r2SCAN gives the 119Sn Mössbauer spectrum of Ag5SnSe6 (C2/m) a Sn isomer shift relative to CaSnO3 or SnO2 of 1.72 mm/s, an electric quadrupole splitting at the tin nucleus of -0.56 mm/s, an EFG tensor eigenvalue V_zz for Sn of 6.69 ×10²¹ V/m² and a Sn quadrupolar asymmetry parameter η_Q of 0.05.
r²SCAN+rVV10 gives the 119Sn Mössbauer spectrum of InSnICl2 (P1) a Sn isomer shift relative to CaSnO3 or SnO2 of 3.76 mm/s, an electric quadrupole splitting at the tin nucleus of 1.12 mm/s, an EFG tensor eigenvalue V_zz for Sn of -13.3 ×10²¹ V/m² and a Sn quadrupolar asymmetry parameter η_Q of 0.26.
r2SCAN gives the 119Sn Mössbauer spectrum of CaPd4CuSn2 (R-3m) a Sn isomer shift relative to CaSnO3 or SnO2 of 1.60 mm/s, an electric quadrupole splitting at the tin nucleus of -0.83 mm/s, an EFG tensor eigenvalue V_zz for Sn of 9.99 ×10²¹ V/m² and a Sn quadrupolar asymmetry parameter η_Q of 0.00.
r²SCAN+rVV10 predicts that the 119Sn Mössbauer spectrum of K4SnCl6 (R-3c) has a Sn isomer shift relative to CaSnO3 or SnO2 of 4.36 mm/s, an electric quadrupole splitting at the tin nucleus of 0.06 mm/s, an EFG tensor eigenvalue V_zz for Sn of -0.70 ×10²¹ V/m² and a Sn quadrupolar asymmetry parameter η_Q of 0.00.